DFT results

Crystal  Space group  System  Method  Remark  Result
VNCl4  P-1  -  r2SCAN+U+rVV10  -  stiffness coefficient c11 49.9 GPa; stiffness coefficient c12 7.6 GPa; stiffness coefficient c13 10.7 GPa; stiffness coefficient c22 22.4 GPa; stiffness coefficient c23 8.6 GPa; stiffness coefficient c33 19.1 GPa
EuPo  Fm-3m  -  r2SCAN+rVV10  -  small-sphere absorption in water over the 400–700 nm range 4.6 μm²/μm³; small-sphere absorption in water over the 700–1350 nm range 4.1 μm²/μm³
Cu2Au4ZnIn  R-3m  -  r²SCAN  -  reflectance at 450 nm 53 %; reflectance at 550 nm 57 %; reflectance at 633 nm 84 %; reflectance at 650 nm 87 %
Ba8IrPt2Au  Cmmm  -  r²SCAN  -  Au 5d orbital occupancy per atom 9.8; gold 5d band centre (filled states only, Fermi level at zero) -4.78 eV
Mg12Nd  I4/mmm  -  r²SCAN  -  ρλ along the worst axis 26.9 ×10⁻¹⁶ Ω m²
C3H5N5  P2_1/c  under 4 GPa pressure  HSE06+D3(BJ)  -  calculated bandgap energy 4.69 eV
Sc2HfRh9  P4/mmm  -  r²SCAN  -  average partial charge on scandium by Bader partitioning 1.61 e; average partial charge on hafnium by Bader partitioning 1.80 e; average partial charge on rhodium by Bader partitioning -0.56 e
amorphous O66.67Hf16.67Si16.67  -  cadmium on the silicon site, mean value for the sites sampled  HSE  this method missed its lab check; a learned potential made the glass  unrelaxed charge transition level from E_VBM, -1 → -2 in the -1 geometry 4.01 eV; E_CBM − ε_vert(-1→-2) 1.92 eV; unrelaxed charge transition level from E_VBM, -2 → -1 in the -2 geometry 0.79 eV; E_CBM − ε_vert(-2→-1) 5.15 eV
Mn4N3  I4/mmm  neutral nitrogen-site vacancy  r²SCAN  -  total magnetic moment change ΔM upon vacancy formation -1.52 Bohr magnetons
spinel Sc2ZnS4  -  -  r²SCAN  -  average LO phonon energy 44 meV
MoV2O8  Cmm2  uniaxial strain ∥ [100]: +0.75%  GGA-PBEsol  -  hole eff. mass (directional harmonic avg.) 1.934 m₀; E_strain 0.494 meV per atom; longitudinal stress in uniaxial tension (+) or compression (−) 1.680 GPa
Hf3Te2  I4/mmm  +1.5% (001) biaxial strain  rVV10  -  N(E) within ~0.2 eV of E_F 0.598 states/eV per atom; E_strain 7.090 meV per atom; mean biaxial stress (tension positive) 2.845 GPa
Ca2(C2O4)Cl2·2H2O  C2/m  H vacancy  r2SCAN with HSE06 band edges  -  luminescence band width at 300 K for capture of an electron by the defect with charge 0 0.87 eV
15R-ZnS  R3m  +1.6% biaxial strain in the (0001) plane  Stillinger-Weber (force field)  -  E_strain 2.842 meV per atom; mean biaxial stress (tension positive) 1.455 GPa
TlMo3O8  C2/m  -  r2SCAN+U  -  electron effective mass 2.90 m₀
Al3CuNiPt  P4mm  -  HSE12  -  atomic volume 13.1 Å³/atom
B2 RhGa  Pm-3m  (111) surface, ending in Ga over Rh and, on the other side, ending in Rh over Ga  r²SCAN  -  avg. surface energy γ_s 1.69 J/m²; half the trace of the mean surface stress tensor (tensile positive) 3.0 N/m
ZrTaHf2S8  P3m1  -  r2SCAN+rVV10  -  stiffness matrix element C33 39.63 GPa; stiffness matrix element C44 11.42 GPa; VRH Poisson's ratio 0.219
CrFe3Ni2Li4O10  P-1  -  r2SCAN+U  the magnetic order is undecided  maximum atomic magnetic moment μ_max 3.99 Bohr magnetons; magnetic polarization J 1.43 T; energy of the lowest non-ferromagnetic order relative to the ferromagnetic state 0.0 meV per magnetic atom
ZrLa3K3S8  R-3m  -  r2SCAN+rVV10  -  average Bader volume per K atom 21.6 Å³; average Bader volume per La atom 21.5 Å³; average Bader volume per Zr atom 12.9 Å³; average Bader volume per S atom 35.0 Å³
Mo7Ge  Pm-3  -  r²SCAN  -  N(E) within ~0.2 eV of E_F 0.737 states/eV per atom
Ga2O2(SeO3)  P21/c  -  r2SCAN+rVV10  -  crystal density 5.45 g cm⁻³; E_compound − E_competing phases -15 meV per atom; cohesive energy of the solid 4.52 eV atom⁻¹
Ag2GeS3  Cmc2_1  fluorine on the sulfur site, at (0.16, 0.2, 0.39) on the 8b Wyckoff position  r2SCAN with HSE06 band edges  -  (1+/1-) transition level above the valence band 1.26 eV; (1+/1-) transition level below the conduction band 0.38 eV
Nb2CrO6  P4_2/mnm  -  r2SCAN+U  -  hole effective mass m_h* in the (001) plane 1.2 m₀